Calculations on F on O's site next to a vacancy of Ge in rutile GeO2 (P42/mnm) with HSE (remark: F_O–v_Ge(+2) can rearrange into a lower defect; the host may rearrange around F_O–v_Ge(+2); a lower state of F_O–v_Ge(+2) may be missing; F_O–v_Ge can rearrange into a lower defect; shallow levels aren't counted) yield a highest stable charge state q_max of 2 e.